Simulation summary

| Compound | Space group | Theory | Elastic constant (C11) [GPa] | Elastic constant (C12) [GPa] | Elastic constant (C13) [GPa] | Elastic constant (C33) [GPa] | Elastic constant (C44) [GPa] | Elastic constant (C66) [GPa] |
|---|---|---|---|---|---|---|---|---|
| ZnPt$_2$ScCa | I$\bar{4}$m2 | r2SCAN | 113 | 81.1 | 85.5 | 181 | 24.2 | 46.5 |